First-principles data

* tetragonal PdPtCo2Si2 in #99: vdW-DF3-opt1 unit cell volume (6 atoms) 75.20 Å³
* hexagonal Ni3V2Si in #194: DFT-r2SCAN unit cell volume (12 atoms) 140.0 Å³
* monoclinic Ti2ScLuO7 in #5: AM05 unit cell volume (22 atoms) 299.3 Å³, volume per atom 13.60 Å³
* orthorhombic Zr3HfSiC2 in #63: HSE03 conventional cell volume (28 atoms) 444.8 Å³, volume per atom 15.89 Å³
* tetragonal Y2Sr3O6 in #139: DFT-PBEsol conventional cell volume (Z = 2) 368.4 Å³
* TaMoB3 in Cmcm: DFT-r2SCAN unit cell volume (20 atoms) 192.2 Å³
* orthorhombic Pd9Te in #65: DFT-r2SCAN cell volume V (20 atoms) 311.4 Å³
* monoclinic HfLu5N6 in #12: DFT-r2SCAN unit cell volume 310.8 Å³, number of atoms in the cell 24
* trigonal V2NdRb3O8 in #164: DFT-r2SCAN unit cell volume (14 atoms) 255.5 Å³
* α-V2Zn2O7: DFT-r2SCAN unit cell volume (44 atoms) 579.5 Å³, volume per atom 13.17 Å³
* trigonal Ce2O2Se in #164: DFT-r2SCAN cell volume V 99.80 Å³, number of formula units Z 1
* triclinic Pt4Te3Cl4 in #2: HSE06+D3 unit-cell volume 524.0 Å³, number of atoms in the cell 22